At the r2SCAN meta-GGA level, La5Pb3As (space group P63/mcm, no. 193) shows a bulk elastic modulus of 51 GPa. At the r2SCAN+U level, NaMo(SO4)2 (space group P-3) shows an energy above the convex hull of 0.0 meV atom⁻¹ and a ρ of 3.37 g/cc. According to r2SCAN meta-GGA, Lu2ZnSe4 (space group Fd-3m, no. 227) has a bulk elastic modulus of 64 GPa. At the r2SCAN meta-GGA level, Sr(AsF6)(BF4) (space group Pnma, no. 62) shows a ΔE(VB1–VB2) of 0.00 eV.